Calculated properties

formula & symmetry & functional & remark & result \\
\hline
Ti3TaSi3Ge & Pmm2 & DFT (PBEsol) & - & volume of the unit cell (Z = 1) 118.8 Å³; volume per atom 14.84 Å³ \\
CoReB2 & Amm2 & TM & - & conventional cell volume 70.98 Å³; number of formula units Z 2 \\
FeCo4Pt6Cu & Pmm2 & EAM (force field) & - & unit cell volume 154.2 Å³; number of formula units Z 1 \\
ZnPt2Fe & P4/mmm & r2SCAN meta-GGA & - & cell volume V (4 atoms) 56.17 Å³ \\
ZrPdGa & Cm & PET-OMat-S (machine-learned potential) & - & volume of the conventional unit cell 104.5 Å³; number of formula units Z 2; volume per atom 17.41 Å³ \\
Sr3Ge2O7 & I4/mmm & r2SCANh & - & unit-cell volume 288.7 Å³; number of atoms in the cell 24 \\
AlGa2P2Sb & P3m1 & PET-MAD-S 1.6 (machine-learned potential) & - & volume of the conventional unit cell (Z = 1) 138.2 Å³ \\
calcium nitride hydride & P-3m1 & LAK & - & unit cell volume 66.10 Å³; number of atoms in the cell 4 \\
CrWNbN3 & P3m1 & r2SCAN meta-GGA & not the ground state; doubtful: the cells may be in different spin or electronic states, so their differences needn't come from the stated change & unit cell volume 58.87 Å³; number of formula units Z 1; volume per atom 9.811 Å³ \\
wurtzite beryllium oxide & P6_3mc & DFT (PBE) & - & volume of the unit cell 28.11 Å³; number of formula units Z 2 \\
Ni4Cr & I4/m & MEAM (force field) & - & unit-cell volume 110.8 Å³; number of atoms in the cell 10 \\
Cu2SiSeS2 & Imm2 & r2SCAN meta-GGA & - & volume of the unit cell 222.4 Å³; number of atoms in the cell 12 \\
TiFe & Pm-3m & EAM (force field) & - & cell volume V 28.14 Å³; number of atoms in the cell 2 \\
Nb3Mn5Co3Al & P3m1 & r2SCAN meta-GGA & - & unit cell volume 159.0 Å³; number of formula units Z 1 \\
Zn2Pb3SeTe4 & R3m & PET-OMat-S (machine-learned potential) & - & volume of the conventional unit cell (hexagonal axes) 942.1 Å³; number of formula units Z 3 \\
Pt6TiSm & P4/mmm & r2SCAN meta-GGA & - & unit cell volume (Z = 1) 131.1 Å³; volume per atom 16.39 Å³ \\
Sn12GdSr2RbO16 & P1 & r2SCAN meta-GGA & - & cell volume 611.8 Å³; number of formula units Z 1 \\
GaAl2In3Sb6 & C2/m & DFT (PBEsol) & - & volume of the unit cell 606.0 Å³; number of formula units Z 2; volume per atom 25.25 Å³ \\
InPt7 & Fm-3m & MACE-MPA-0 (machine-learned potential) & - & cell volume V 514.7 Å³; number of formula units Z 4; volume per atom 16.08 Å³ \\
NbInSrBaO6 & F-43m & r2SCAN+rVV10 & - & unit cell volume 555.2 Å³; number of atoms in the cell 40 \\
GaPt4Y4 & C2/m & DFT (PBEsol) & - & unit-cell volume 378.9 Å³; number of atoms in the cell 18 \\
Mn4S3Se & P3m1 & SevenNet-l3i5 (machine-learned potential) & - & volume of the unit cell 187.3 Å³; number of atoms in the cell 8 \\
Bi2Zn2TlRb & P-3m1 & r2SCAN meta-GGA & - & unit-cell volume (6 atoms) 200.0 Å³ \\
BiZnTi & I4/mmm & HSE06 hybrid DFT & - & cell volume V 244.3 Å³; number of formula units Z 4; volume per atom 20.36 Å³ \\
B4SbP3 & P-43m & GFN1-xTB (tight binding) & - & volume of the conventional unit cell 104.5 Å³; number of formula units Z 1 \\
PrAlO3 & R-3c & MS2 & - & cell volume V (hexagonal axes) 318.6 Å³; number of atoms in the cell 30 \\
zircon erbium orthovanadate & - & HSE06+D3 & - & unit cell volume (Z = 4) 304.1 Å³ \\
Ti4CN3 & Pm-3m & PET-OMat-S (machine-learned potential) & - & unit-cell volume (Z = 1) 77.99 Å³ \\
Cu2NaSi & R-3m & DFT (PBE) & - & cell volume V (hexagonal axes, Z = 3) 228.0 Å³; volume per atom 19.00 Å³ \\
RuHf3N4 & R-3m & PET-OMat-S (machine-learned potential) & - & unit cell volume (hexagonal axes) 266.4 Å³; number of atoms in the cell 24 \\
GaAlP2 & P-4m2 & r2SCAN meta-GGA & - & volume of the unit cell (4 atoms) 82.32 Å³ \\
Al5InSb6 & C222 & DFT (PBEsol) & - & cell volume V 719.8 Å³; number of atoms in the cell 24 \\